Computed values

We ran r²SCAN on tetragonal GeMgRh2 in P4/mmm, no. 123 and found that its reflectance (450 nm) is 52 %, its reflectance (550 nm) is 49 %, its reflectance (633 nm) is 48 % and its reflectance (650 nm) is 48 %. We ran r²SCAN on tetragonal ordered NiRhGe0.5Si0.5 in P4mm, no. 99 and found that its reflectance (450 nm) is 44 %, its reflectance (550 nm) is 47 %, its reflectance (633 nm) is 49 % and its reflectance (650 nm) is 49 %. When orthorhombic Ag4ScY in Cmmm, no. 65 is calculated with r²SCAN, the reflectance (450 nm) is 40 %, the reflectance (550 nm) is 57 %, the reflectance (633 nm) is 51 % and the reflectance (650 nm) is 50 %. We ran r²SCAN on hexagonal Co3Ru in P63/mmc, no. 194 and found that its reflectance (450 nm) is 69 %, its reflectance (550 nm) is 63 %, its reflectance (633 nm) is 65 % and its reflectance (650 nm) is 66 %.